First-principles data

When Zn6AuCu5 (space group Cmmm, no. 65) is calculated with r2SCAN, the distance to the convex hull is 11 meV per atom, the cohesive energy (E_coh) is 2.76 eV per atom, the density of states at the Fermi level is 0.24 per eV per atom, the unenhanced Sommerfeld coefficient γ is 6.7 mJ/(mol K²), the density ρ is 9.64 g cm⁻³ and the heat of formation with spin-orbit effects included is -0.123 eV per atom.